Simulation summary

crystal, space group, method, result
Rb2UPuSe4, P2/m, r2SCAN+rVV10, size of the spin moment per uranium atom with spin-orbit interaction included 2.44 μB; size of the spin moment per plutonium atom with spin-orbit interaction included 4.79 μB; total spin magnetic moment with spin-orbit coupling 7.75 μB per formula unit
tetragonal Sc4NiIr3, "I4/mmm, No. 139", r2SCAN, size of the spin moment per nickel atom with spin-orbit interaction included 0.26 μB
Heusler ScCo2Sn, -, r2SCAN, size of the spin moment per cobalt atom with spin-orbit interaction included 1.31 μB
tetragonal KEuCu2Te4, "P4mm, No. 99", r2SCAN+rVV10, size of the spin moment per europium atom with spin-orbit interaction included 6.77 μB; total spin magnetic moment with spin-orbit coupling 6.71 μB per formula unit
tetragonal BiFeTaO6, "P4_2nm, No. 102", r2SCAN+U, size of the spin moment per iron atom with spin-orbit interaction included 4.02 μB
tetragonal Ti2IrAu, "P4/mmm, No. 123", r2SCAN, size of the spin moment per titanium atom with spin-orbit interaction included 0.53 μB
trigonal TlFeIrO6, "P312, No. 149", r2SCAN+U, size of the spin moment per iron atom with spin-orbit interaction included 3.91 μB; size of the spin moment per iridium atom with spin-orbit interaction included 0.90 μB
tetragonal Sc4HfAl5, "P4/mmm, No. 123", r2SCAN, size of the spin moment per scandium atom with spin-orbit interaction included 0.25 μB
CaBi2IrO8, Cmmm, r2SCAN, size of the spin moment per iridium atom with spin-orbit interaction included 0.59 μB
rhombohedral AgPb2PuO6, "R3, No. 146", r2SCAN+U, size of the spin moment per plutonium atom with spin-orbit interaction included 1.24 μB
tetragonal Y2CoAu, "P4/mmm, No. 123", r2SCAN, size of the spin moment per yttrium atom with spin-orbit interaction included 0.15 μB; size of the spin moment per cobalt atom with spin-orbit interaction included 1.59 μB
monoclinic MnInSn2Se4, "P2/m, No. 10", r2SCAN+rVV10, size of the spin moment per manganese atom with spin-orbit interaction included 4.42 μB
monoclinic Ac3Re2O10, "C2/m, No. 12", r2SCAN, size of the spin moment per rhenium atom with spin-orbit interaction included 0.15 μB
orthorhombic CaV3Sb4, "Fmmm, No. 69", r2SCAN, size of the spin moment per vanadium atom with spin-orbit interaction included 1.73 μB
cubic Ac4Tc6O19, "I23, No. 197", r2SCAN, size of the spin moment per technetium atom with spin-orbit interaction included 0.98 μB
trigonal FeAmTeO6, "P-31c, No. 163", r2SCAN+U, size of the spin moment per iron atom with spin-orbit interaction included 3.99 μB; size of the spin moment per americium atom with spin-orbit interaction included 5.26 μB; total spin magnetic moment with spin-orbit coupling 0.85 μB per formula unit